DFT results

| Formula | Symmetry | Functional | Average distance from Mg to its 5 nearest neighbors [angstrom] | Average distance from Zn to its 5 nearest neighbors [angstrom] |
|---|---|---|---|---|
| SrMg3ZnO5 | Cm | r²SCAN | 2.118 | 2.092 |